First-principles data

When RbCdAs3O6 in P3 is calculated with G₀W₀@r²SCAN, the least direct gap by G0W0 from r2SCAN is 4.12 eV and the excess of the least direct gap over the band gap by G0W0 from r2SCAN is 0.04 eV.

When LuCr₃Se₆ in R3̄ is calculated with r²SCAN+rVV10, the formation energy is -1.1 eV per atom.

We ran DFT (PBE) on Li₂MgAg₄Cd in C2/m and found that its computed band gap is 0.0 eV.

We ran r²SCAN, from the optical spectrum on Ir6GeP2 in I4/mmm and found that its plasma energy of the free electrons is 7.79 eV.

We ran DFT (r2SCAN) on Li2CdTl in Fm-3m and found that its volume is 19 Å³ per atom.

When A15 Ta₃Sb is calculated with rev-vdW-DF2, the density of states within about 0.2 eV of the Fermi level is 0.355 states/eV per atom.

When Y₃Si₂C₂ in Cmmm is calculated with DFT (PBE), the volume is 19 Å³ per atom.

When ZrV₂B₆ in R3̄m is calculated with PET-OMAD-S (machine-learned potential), the shear modulus (Hill average) is 213.1 GPa, the Young's modulus (Hill average) is 491.6 GPa, the highest zone-centre vibration of the computed cell is 945.6 cm⁻¹, the energy of mixing from ZrB2 and VB2 in the P6/mmm structure is 76.58 meV/atom, the Poisson's ratio (Hill average) is 0.153 and the longitudinal speed of sound in a polycrystal is 9.667 km/s.